Simulation summary

## SrNiRhGe2 (I-4m2)
r2SCAN results
formation energy from the elements: -0.64 eV atom⁻¹

## Ag2Al2Se2TeS (P1)
LAK results
formation energy from the elements: -0.72 eV atom⁻¹

## Ca3Zn2Ga2 (Pbcm)
r2SCAN results
formation energy from the elements: -0.41 eV atom⁻¹

## NbO(AsO4) (P2_12_12_1)
r2SCAN results
formation energy from the elements: -2.11 eV atom⁻¹

## LaNiO2(O2) (P21/c)
r2SCAN results
formation energy from the elements: -1.94 eV atom⁻¹

## HfMnRuAl (F-43m)
r2SCAN results
formation energy from the elements: -0.53 eV atom⁻¹

## Sr2ZnO2I2 (C2/m)
MACE-MPA-0 (machine-learned potential) results
formation energy from the elements: -2.11 eV atom⁻¹

## Ga2Al4O9 (C2/m)
HSE06 results
formation energy from the elements: -2.75 eV atom⁻¹

## LaAlGa2 (P-3m1)
LDA results
formation energy from the elements: -0.47 eV atom⁻¹

## Rh2MnAl (Fm-3m)
r2SCAN results
formation energy from the elements: -0.85 eV atom⁻¹

## Ba3ZnGa (Cmcm)
r2SCAN+rVV10 results
formation energy from the elements: -0.26 eV atom⁻¹

## ZnGe2Sb2 (C2/m)
r2SCAN+rVV10 results
formation energy from the elements: 0.02 eV atom⁻¹

## Ag3AsSe4 (P2_1), no spin
r2SCAN+rVV10 results
formation energy from the elements: -0.09 eV atom⁻¹

## Pb5Hf4ZrO15 (R3c)
r2SCANh results
formation energy from the elements: -2.75 eV atom⁻¹

## Ba2ZnPtO6 (Fm-3m)
r2SCAN results
formation energy from the elements: -1.80 eV atom⁻¹

## Sn3Se3S2Te (Cm)
r2SCAN+D3(BJ) results
formation energy from the elements: -0.41 eV atom⁻¹